Simulation summary

## delafossite LaCuO$_2$, carbon substituting for oxygen (C$_{O}$)
r²SCAN with HSE06 band edges results
transition level above valence band (0/-1): 2.46 eV
transition level below conduction band (0/-1): 1.41 eV
transition level above valence band (-1/-2): 3.08 eV
transition level below conduction band (-1/-2): 0.79 eV

## monoclinic Ba$_4$ZnSn (C2/c)
r2SCAN results
site moments (Zn): 0.38 μB
site moments (Sn): 0.03 μB

## orthorhombic CuInTe$_2$ (Pmn2$_1$)
r²SCAN+rVV10 results
permittivity at 633 nm (ε1): 6.5
permittivity at 633 nm (ε2): 8.3

## monoclinic Sn$_2$BiSbSe$_5$ (Cm), (010)-oriented surface, 8.8-Å-thick slab
HSE06 results
surface electron affinity: 4.16 eV

## orthorhombic TiV$_2$Si$_6$ (C222)
r2SCAN results
shear modulus: 151 GPa
Young's modulus: 353 GPa

## PtGe2 (Fm-3m), on the lattice of PtSn2
r2SCAN results
lowest optical phonon at the zone centre (negative if imaginary): 71.69 cm⁻¹

## tetragonal KNaGdTaO$_5$ (P4/nmm), calculated at 300 K
r2SCAN results
lattice thermal conductivity: 2.5 W/(m K)
isotopically pure lattice thermal conductivity: 2.5 W/(m K)
lattice thermal conductivity in 100 nm grains: 1.9 W/(m K)
lattice thermal diffusivity: 1.1 mm²/s
isochoric heat capacity: 2.29 MJ/(m³ K)
heat capacity weighted anharmonic linewidth percent of frequency: 5.2

## monoclinic MgZn$_2$Se$_3$ (Cc), fluorine substituting for selenium (F$_{Se}$), Wyckoff position 4a (0.37, 0.41, 0.12)
HSE06 results
transition level above valence band (+1/-1): 2.29 eV
transition level below conduction band (+1/-1): 0.49 eV

## tetragonal Ca$_2$SiTe$_4$ (I-42m)
revM11 results
calculated band gap: 6.61 eV

## monoclinic Mn$_2$CrSe$_3$S (Cm), calculated at 300 K
r2SCAN results
frequency below which heat is carried (50%): 54 cm-1
frequency below which heat is carried (90%): 121 cm-1

## trigonal MoGaGe (P3$_2$12)
r2SCAN results
formation energy: -0.14 eV/atom

## La2PdZn2 (C2/m)
r2SCAN results
elastic constant (C11): 88.1 GPa
elastic constant (C12): 48.5 GPa
elastic constant (C13): 42.2 GPa
elastic constant (C22): 90.0 GPa
elastic constant (C23): 55.8 GPa
elastic constant (C33): 83.2 GPa

## Co2VSi (Fm-3m), (100) surface, ending in half a plane of Co over VSi
r2SCAN results
surface energy: 2.93 J/m2

## Mg2TeSe (Cm), interstitial Se
HSE06 results
remark: further charges may be stable
transition level above valence band (0/-2): 2.31 eV
transition level below conduction band (0/-2): 0.70 eV

## delafossite PdCoO$_2$, uniaxial strain ∥ [0001]: +2%
MACE-MPA-0 (machine-learned potential) results
energy relative to the unstrained cell: 3.770 meV/atom
uniaxial stress, positive in tension: 5.385 GPa

## orthorhombic BaCu$_5$In$_2$ (Immm)
r2SCAN results
field gradient Vzz (Ba): -6.47 ×10²¹ V/m²
field gradient's asymmetry (Ba): 0.71
quadrupole coupling size (Ba): 36.9 MHz
highest NQR line (Ba): 20.0 MHz
field gradient Vzz (In): -14.3 ×10²¹ V/m²
field gradient's asymmetry (In): 0.03